Computed values

Q: What does r2SCAN give for Fe$_{2}$CuAl (F-43m, No. 216)?
A: The plasma frequency ω$_{p}$ is 6.76 eV, the rms band velocity at the Fermi level is 6.70 ×10⁵ m/s, the figure of merit ρ$_{0λ}$ is 8.77 ×10⁻¹⁶ Ω m² and the current spin polarization is 69 %.

Q: What does r2SCAN+U give for Cu$_{4}$FeGa$_{3}$Rh$_{2}$O$_{11}$ (P3m1, No. 156)?
A: The K$_{0}$ is 181 GPa.

Q: What does r2SCAN give for SrLa (P4/nmm, No. 129)?
A: The crystal binding energy relative to isolated atoms is 2.80 eV/atom and the mass density is 4.02 g/cc.

Q: What does r2SCAN+SOC give for ThRh$_{2}$B$_{2}$C (I4/mmm, No. 139) (remark: The undoped crystal's own electrons and holes change the coefficient by 10 μV/K or more up to 10²¹ per cm³ at 300 K, up to 10²¹ at 600 K and up to 10²¹ at 900 K, and the second set's often at heavier doping and lower temperature too. Those values, of which some even have their sign reversed, hang on the overlap, and on giving electrons and holes the same relaxation time. r2SCAN can close a real gap)?
A: The S (undoped, 300 K) is 1 μV K⁻¹, the S (undoped, 600 K) is -1 μV K⁻¹ and the S (undoped, 900 K) is -3 μV K⁻¹.

Task: estimate the PBEsol result for a neutral Pd-on-Fe antisite (next to 10 Ni and 2 Pt) in Fe3PtPdNi7 (Pmm2) (48-atom cell).
Answer: density of states within about 0.4 eV of the Fermi energy 0.900 states/eV per atom, spin polarisation near the Fermi level -52.73 %, total spin moment m$_{s}$ of the cell 52.99 μB and largest on-site spin moment 3.021 μB

Task: estimate the r2SCAN result for Ti$_{5}$NbAl$_{2}$C$_{4}$ (P3m1, No. 156).
Answer: phonon-limited in-plane resistivity ρ$_{ab}$ at 300 K 32.97 μΩ-cm, c-axis ρ$_{e}$-ph at 300 K 130.6 μΩ-cm, electron-phonon coupling parameter 0.372 and mean free path of electrons at 300 K 6.516 nm

Q: What does DD-RSH-CAM give for CsIn5S8 (C2/m)?
A: The calculated maximum bandgap in the neighbourhood of the Fermi energy is 2.682 eV and the calculated E$_{LUMO}$ − E$_{HOMO}$ is 2.682 eV.

Q: What does LDA give for FeSe (P63/mmc)?
A: The net magnetic moment μ is 0.90 μB per atom.

Q: What does r2SCAN give for HgNiO$_{2}$ (R-3m, No. 166)?
A: The modulus of elasticity in shear is 29 GPa and the Young's modulus (Y) is 80 GPa.

Task: estimate the r2SCAN+rVV10 result for BaNbS$_{4}$ (C2/c, No. 15) (remark: has imaginary modes; may be too low, without LO-TO splitting).
Answer: maximum phonon frequency 515 cm^-1

Q: What does r2SCAN give for PrInO$_{3}$ (Pnma, No. 62)?
A: The electron polaron coupling constant α is 1.74, the electron-polaron binding energy E$_{b}$ is 105 meV, the polaron-renormalized electron effective mass is 0.57 m0, the Fröhlich coupling constant α for holes is 3.12, the polaronic binding energy of a hole is 191 meV and the m* (hole polaron) is 2.5 m0.

Task: estimate the r2SCAN result for Na$_{4}$U$_{3}$ZrN$_{8}$ (R-3m, No. 166).
Answer: nearest-neighbour bond length d(U–N) 2.24 angstrom, nearest-neighbour bond length d(Zr–N) 2.26 angstrom and nearest-neighbour bond length d(Na–N) 2.65 angstrom